DFT results

formula & symmetry & functional & result \\
\hline
Ag2Au3In & Pmmn & r2SCAN & ħω_p 7.01 eV; RMS Fermi velocity 11.3 ×10⁵ m/s; figure of merit ρ0λ 11.8 ×10⁻¹⁶ Ω m²; ħω_p,min 5.73 eV; Drude plasma energy (maximum over directions) 8.21 eV; best-axis ρλ 8.92 ×10⁻¹⁶ Ω m² \\
Zr3RuRh2Ga3 & P-62m & r2SCAN & ħω_p 2.62 eV; RMS Fermi velocity 2.77 ×10⁵ m/s; figure of merit ρ0λ 22.7 ×10⁻¹⁶ Ω m²; ħω_p,min 2.34 eV; Drude plasma energy (maximum over directions) 2.75 eV; best-axis ρλ 21.0 ×10⁻¹⁶ Ω m² \\
Zr3Be2B4 & C2/m & r2SCAN & ħω_p 4.85 eV; RMS Fermi velocity 5.87 ×10⁵ m/s; figure of merit ρ0λ 12.8 ×10⁻¹⁶ Ω m²; ħω_p,min 4.54 eV; Drude plasma energy (maximum over directions) 5.02 eV; best-axis ρλ 11.9 ×10⁻¹⁶ Ω m² \\
Sr2Cu15Ga2 & R-3m & r2SCAN & ħω_p 4.59 eV; RMS Fermi velocity 5.53 ×10⁵ m/s; figure of merit ρ0λ 13.8 ×10⁻¹⁶ Ω m²; ħω_p,min 4.36 eV; Drude plasma energy (maximum over directions) 5.02 eV; best-axis ρλ 12.1 ×10⁻¹⁶ Ω m² \\
Zn2Ga8Al & C2/m & r2SCAN & ħω_p 6.32 eV; RMS Fermi velocity 9.58 ×10⁵ m/s; figure of merit ρ0λ 12.6 ×10⁻¹⁶ Ω m²; ħω_p,min 5.16 eV; Drude plasma energy (maximum over directions) 7.85 eV; best-axis ρλ 8.67 ×10⁻¹⁶ Ω m² \\
Ca4ScHf3As8 & R-3m & r2SCAN & ħω_p 2.53 eV; RMS Fermi velocity 5.66 ×10⁵ m/s; figure of merit ρ0λ 45.7 ×10⁻¹⁶ Ω m²; ħω_p,min 1.99 eV; Drude plasma energy (maximum over directions) 2.76 eV; best-axis ρλ 37.7 ×10⁻¹⁶ Ω m² \\
Nb3W & Fm-3m & r2SCAN & ħω_p 8.55 eV; RMS Fermi velocity 6.82 ×10⁵ m/s; figure of merit ρ0λ 4.94 ×10⁻¹⁶ Ω m² \\
YCuGe & P6_3/mmc & r2SCAN & ħω_p 2.65 eV; RMS Fermi velocity 3.89 ×10⁵ m/s; figure of merit ρ0λ 34.7 ×10⁻¹⁶ Ω m²; ħω_p,min 1.75 eV; Drude plasma energy (maximum over directions) 3.00 eV; best-axis ρλ 28.1 ×10⁻¹⁶ Ω m² \\